First-principles data

PBE run on CsSbTe2 in R-3m finished: mass density = 5.22 g/cm³, energy relative to competing phases = 15 meV/atom, atomisation energy per atom = 2.59 eV per atom
HSE06 run on RaYCuSe3 in Cmcm finished: calculated band gap E_g = 1.87 eV
PBE run on BeH2F2 in P43212 finished: mass density = 1.70 g/cm³, energy relative to competing phases = 22 meV/atom, atomisation energy per atom = 4.05 eV per atom
LDA run on Al4TeSe2S in R3m (remark: doubtful: it includes the strain energy of another functional's geometry) finished: ΔE_f = -0.62 eV per atom
r²SCAN run on V2AgKO6 in C2/c finished: ΔE_f = -2.21 eV per atom
PBEsol run on B2 YMg, +2.4% uniaxial strain along [110], other dimensions held finished: room-temperature resistivity = 46.3 μΩ cm
r²SCAN run on Sc3Ir4In in Im-3m finished: mass density = 12.81 g/cm³, energy relative to competing phases = 3 meV/atom, atomisation energy per atom = 6.30 eV per atom, D(E_F) = 0.11 per eV per atom
r²SCAN+rVV10 run on Cr2NiS2Cl4 in P-1 finished: atomic volume = 19.8 Å³ per atom
r²SCAN run on HgPd5As in P4/mmm finished: room-temperature resistivity = 9.3 μΩ cm
r²SCAN run on LuCuSe2 in P3m1 finished: mass density = 7.40 g/cm³, energy relative to competing phases = 17 meV/atom, atomisation energy per atom = 4.67 eV per atom; vs experimental value: LuCuSe2 (trigonal, P-3): density 7.35 g/cm³ (X-ray)
r²SCAN+U run on TaNiLiO4 in Imma finished: mass density = 6.63 g/cm³, energy relative to competing phases = 91 meV/atom
PBEsol run on Ga3RhNi3Ge in R3 finished: mass density = 9.18 g/cm³, D(E_F) = 0.26 per eV per atom
PBE run on orthorhombic CdP2 finished: mass density = 4.03 g/cm³, energy relative to competing phases = -55 meV/atom, atomisation energy per atom = 2.72 eV per atom; vs experimental value: density 4.19 g/cm³ (α, single crystal, directly measured density)
LDA run on Ga2InSe2S in Cm, free-standing 2D crystal, 2 layers (remark: doubtful) finished: VBM depth below vacuum = 5.81 eV
PBEsol run on K2Te in Fm-3m finished: G_H = 7.00 GPa, Young's modulus (Voigt–Reuss–Hill average) = 18.13 GPa, C11 = 24.59 GPa, C12 = 9.90 GPa, C44 = 6.77 GPa
PBEsol run on Zn2CdS3 in I-4m2 finished: atomic volume = 21.0 Å³ per atom